Calculated properties

formula, space group, functional, remark, result
TaTi3CN, Imm2, DFT-r2SCAN, -, cell volume (12 atoms) 158.4 Å³
brownmillerite Sr2FeScO5, -, r2SCAN+U, -, unit-cell volume 515.9 Å³; number of formula units Z 4
GaSnSb, P-3m1, SevenNet-l3i5 (machine-learned potential), -, unit cell volume 192.1 Å³; number of atoms in the cell 6
AsF5, I4/m, PBE+D3(BJ), doubtful, unit-cell volume 171.6 Å³; number of formula units Z 2; volume per atom 14.30 Å³
BaFeGe3, I4mm, DFT-r2SCAN, -, cell volume V 213.6 Å³; number of formula units Z 2
spinel MnCr2S4, Fd-3m, optB86b-vdW, -, volume of the unit cell 993.4 Å³; number of atoms in the cell 56
Y11BeW12O48, P1, r2SCAN+U, -, cell volume V (Z = 1) 918.7 Å³
Zr3AgZn2, P4/mmm, DFT-r2SCAN, -, unit-cell volume 113.5 Å³; number of formula units Z 1